BaO₄ in C2/c was studied in DFT (r2SCAN), where its E_above_hull equals 58 meV per atom, its E_coh per atom equals 3.89 eV atom⁻¹, its density of states at the Fermi energy equals 0.40 per eV per atom, its band-structure Sommerfeld coefficient γ_band equals 4.75 mJ/(mol K²) and its D_calc equals 4.63 g/cm3.
Within DFT (r2SCAN), IrMgSn in P4/nmm is found to have an E_above_hull of 17 meV per atom, an E_coh per atom of 4.42 eV atom⁻¹, a density of states at the Fermi energy of 0.39 per eV per atom, a band-structure Sommerfeld coefficient γ_band of 2.73 mJ/(mol K²), a D_calc of 9.50 g/cm3 and a formation energy with SOC of -0.371 eV atom⁻¹.
Within r2SCAN+rVV10, Nb₂NiS₂Se₄ in C2/m is found to have an E_above_hull of 40 meV per atom, an E_coh per atom of 4.77 eV atom⁻¹, a density of states at the Fermi energy of 0.21 per eV per atom, a band-structure Sommerfeld coefficient γ_band of 4.41 mJ/(mol K²) and a D_calc of 5.47 g/cm3.
Within DFT (r2SCAN), Ge₆Mn₆Yb in Amm2 is found to have an E_above_hull of 50 meV per atom, an E_coh per atom of 3.69 eV atom⁻¹, a density of states at the Fermi energy of 0.40 per eV per atom, a band-structure Sommerfeld coefficient γ_band of 12.2 mJ/(mol K²), a D_calc of 7.70 g/cm3 and a formation energy with SOC of -0.260 eV atom⁻¹.
Within DFT (r2SCAN), Ag₃CaSc₂ in P4/mmm is found to have an E_above_hull of 16 meV per atom, an E_coh per atom of 3.39 eV atom⁻¹, a density of states at the Fermi energy of 0.71 per eV per atom, a band-structure Sommerfeld coefficient γ_band of 10.08 mJ/(mol K²) and a D_calc of 5.85 g/cm3.
Within DFT (r2SCAN), NaO₈ in R3̄m is found to have an E_above_hull of 19 meV per atom, an E_coh per atom of 2.93 eV atom⁻¹, a density of states at the Fermi energy of 0.04 per eV per atom, a band-structure Sommerfeld coefficient γ_band of 0.81 mJ/(mol K²) and a D_calc of 1.86 g/cm3.
Within DFT (r2SCAN), ordered TiIn₀.₂Ga₀.₈ in P4/mmm is found to have an E_above_hull of 18 meV per atom, an E_coh per atom of 4.18 eV atom⁻¹, a density of states at the Fermi energy of 0.64 per eV per atom, a band-structure Sommerfeld coefficient γ_band of 3.02 mJ/(mol K²) and a D_calc of 6.51 g/cm3.
Y3Ru2Zn4 in C2/m was studied in DFT (r2SCAN), where its E_above_hull equals 80 meV per atom, its E_coh per atom equals 3.75 eV atom⁻¹, its density of states at the Fermi energy equals 0.45 per eV per atom, its band-structure Sommerfeld coefficient γ_band equals 9.54 mJ/(mol K²) and its D_calc equals 6.97 g/cm3.
La3CoGe3 in C2/m was studied in DFT (r2SCAN), where its E_above_hull equals 58 meV per atom, its E_coh per atom equals 4.78 eV atom⁻¹, its density of states at the Fermi energy equals 0.54 per eV per atom, its band-structure Sommerfeld coefficient γ_band equals 8.82 mJ/(mol K²) and its D_calc equals 6.72 g/cm3.
Within r2SCAN+rVV10, AgGa₂Te₄ in P4̄2m is found to have an E_above_hull of 47 meV per atom, an E_coh per atom of 3.02 eV atom⁻¹, a density of states at the Fermi energy of 0.43 per eV per atom, a band-structure Sommerfeld coefficient γ_band of 7.14 mJ/(mol K²), a D_calc of 5.82 g/cm3 and a formation energy with SOC of -0.265 eV atom⁻¹.
Ir₈Sr₃Y in R3m was studied in DFT (r2SCAN), where its E_above_hull equals 41 meV per atom, its E_coh per atom equals 6.00 eV atom⁻¹, its density of states at the Fermi energy equals 0.72 per eV per atom, its band-structure Sommerfeld coefficient γ_band equals 20.3 mJ/(mol K²), its D_calc equals 13.97 g/cm3 and its formation energy with SOC equals -0.465 eV atom⁻¹.
Within DFT (r2SCAN), La6O5N in C2/m is found to have an E_above_hull of 1 meV per atom, an E_coh per atom of 6.39 eV atom⁻¹, a density of states at the Fermi energy of 0.42 per eV per atom, a band-structure Sommerfeld coefficient γ_band of 11.8 mJ/(mol K²) and a D_calc of 7.42 g/cm3.
In₄Mg₇ in P6̄m2 was studied in DFT (r2SCAN), where its E_above_hull equals 11 meV per atom, its E_coh per atom equals 2.08 eV atom⁻¹, its density of states at the Fermi energy equals 0.26 per eV per atom, its band-structure Sommerfeld coefficient γ_band equals 6.8 mJ/(mol K²) and its D_calc equals 4.06 g/cm3.
Fe₃NTi₃ in Fd3̄m was studied in DFT (r2SCAN), where its E_above_hull equals 7 meV per atom, its E_coh per atom equals 5.42 eV atom⁻¹, its density of states at the Fermi energy equals 0.47 per eV per atom, its band-structure Sommerfeld coefficient γ_band equals 7.70 mJ/(mol K²) and its D_calc equals 6.26 g/cm3.
Al₂MnNi₂Pt₂Ti in P4̄m2 was studied in DFT (r2SCAN), where its E_above_hull equals 24 meV per atom, its E_coh per atom equals 5.23 eV atom⁻¹, its density of states at the Fermi energy equals 0.59 per eV per atom, its band-structure Sommerfeld coefficient γ_band equals 11.12 mJ/(mol K²), its D_calc equals 10.05 g/cm3 and its formation energy with SOC equals -0.754 eV atom⁻¹.
Pd₃Sn₄ in C2/m was studied in DFT (r2SCAN), where its E_above_hull equals 8 meV per atom, its E_coh per atom equals 4.04 eV atom⁻¹, its density of states at the Fermi energy equals 0.32 per eV per atom, its band-structure Sommerfeld coefficient γ_band equals 5.32 mJ/(mol K²), its D_calc equals 9.15 g/cm3 and its formation energy with SOC equals -0.418 eV atom⁻¹.
Sr2RhIr3Ge4 in P-4m2 was studied in DFT (r2SCAN), where its E_above_hull equals 62 meV per atom, its E_coh per atom equals 5.29 eV atom⁻¹, its density of states at the Fermi energy equals 0.44 per eV per atom, its band-structure Sommerfeld coefficient γ_band equals 10.4 mJ/(mol K²), its D_calc equals 10.12 g/cm3 and its formation energy with SOC equals -0.684 eV atom⁻¹.
Within DFT (r2SCAN), Ba8In in I4/mmm is found to have an E_above_hull of 48 meV per atom, an E_coh per atom of 2.18 eV atom⁻¹, a density of states at the Fermi energy of 0.86 per eV per atom, a band-structure Sommerfeld coefficient γ_band of 18.18 mJ/(mol K²) and a D_calc of 3.79 g/cm3.
Within DFT (r2SCAN), TiPd3In in C2/m is found to have an E_above_hull of 24 meV per atom, an E_coh per atom of 4.48 eV atom⁻¹, a density of states at the Fermi energy of 0.37 per eV per atom, a band-structure Sommerfeld coefficient γ_band of 4.40 mJ/(mol K²) and a D_calc of 9.98 g/cm3.
GaNbNiRh in I4̄m2 was studied in DFT (r2SCAN), where its E_above_hull equals 56 meV per atom, its E_coh per atom equals 5.33 eV atom⁻¹, its density of states at the Fermi energy equals 0.16 per eV per atom, its band-structure Sommerfeld coefficient γ_band equals 1.52 mJ/(mol K²) and its D_calc equals 9.58 g/cm3.
Within DFT (r2SCAN), As₃MgRh₄Y₂ in P4̄m2 is found to have an E_above_hull of 65 meV per atom, an E_coh per atom of 5.00 eV atom⁻¹, a density of states at the Fermi energy of 0.38 per eV per atom, a band-structure Sommerfeld coefficient γ_band of 9.0 mJ/(mol K²) and a D_calc of 7.89 g/cm3.
ScMg4Ga5 in P4/mmm was studied in DFT (r2SCAN), where its E_above_hull equals 87 meV per atom, its E_coh per atom equals 2.72 eV atom⁻¹, its density of states at the Fermi energy equals 0.38 per eV per atom, its band-structure Sommerfeld coefficient γ_band equals 9.1 mJ/(mol K²) and its D_calc equals 4.39 g/cm3.
Within DFT (r2SCAN), N₂PuTeZr in P2₁/m is found to have an E_above_hull of 14 meV per atom, an E_coh per atom of 5.75 eV atom⁻¹, a density of states at the Fermi energy of 0.10 per eV per atom, a band-structure Sommerfeld coefficient γ_band of 1.15 mJ/(mol K²), a D_calc of 8.33 g/cm3 and a formation energy with SOC of -1.619 eV atom⁻¹.
Bi₂MnTi₆ in P6̄2m was studied in DFT (r2SCAN), where its E_above_hull equals 77 meV per atom, its E_coh per atom equals 4.14 eV atom⁻¹, its density of states at the Fermi energy equals 0.64 per eV per atom, its band-structure Sommerfeld coefficient γ_band equals 13.59 mJ/(mol K²), its D_calc equals 7.52 g/cm3 and its formation energy with SOC equals -0.131 eV atom⁻¹.